C12H18Co3N4O18 (space group No. 2) by r2SCAN+U+rVV10 => formation energy -0.87 eV per atom
K2EuIO6 (space group Fm-3m) by r2SCAN => net magnetic moment 0.60 μB per atom
Ti2NbRu (space group No. 123) by r2SCAN => interband ε2 (3 eV) 22, interband ε2 (5 eV) 11
amorphous Zr70La30 oxide by r2SCAN+rVV10 (remark: a learned potential made the glass) => electronic dielectric constant 4.51, static dielectric constant 26.5
TlTaS3 (space group No. 62), titanium on the tantalum site, optimal growth conditions for forming the defect by r2SCAN with HSE06 band edges => formation energy with Fermi level in mid gap 0.33 eV
LaAg3Si2 (space group No. 12) by r2SCAN => resistivity times mean free path along worst axis 41.7 ×10⁻¹⁶ Ω m²
RbSm2Ag3Se5 (space group No. 63) by r2SCAN+rVV10 => electron density of states mass 0.23 m_e, effective density of conduction states at 300 K 2.7e+18 per cm³, distance to the next conduction band 0.43 eV, hole mass 0.53 m_e, hole density of states mass 0.72 m_e, effective density of valence states at 300 K 1.5e+19 per cm³
La3Au4Sn2 (space group No. 12) by r2SCAN => field gradient Vzz (Sn) 7.59 ×10²¹ V/m², field gradient's asymmetry (Sn) 0.43